First-principles data

With r²SCAN, we obtain for Ca3PuS4 in P4/mmm an average Bader volume of Ca of 13.3 Å³, an average Bader volume of Pu of 21.8 Å³ and an average Bader volume of S of 30.8 Å³.
With r²SCAN, we obtain for TiCrGaC in P-6m2 a formation energy per atom of -0.5 eV/atom.